DFT results

Formula  Space group  Theory  Result
tetragonal yttrium vanadium oxide (YVO4)  I41/amd, #141  rev-vdW-DF2  formation energy from the elements -3.2 eV per atom
CrSeCl  P3m1  hybrid DFT (HSE06)  calculated Eg (direct) 2.93 eV
MnCu4Au  Pmmm  DFT (r2SCAN)  ⟨q_Bader⟩(Mn) 0.63 e; ⟨q_Bader⟩(Cu) -0.04 e; ⟨q_Bader⟩(Au) -0.45 e
monoclinic HfTeHI  Cm, #8  HSEsol  calculated band-gap energy 2.0 eV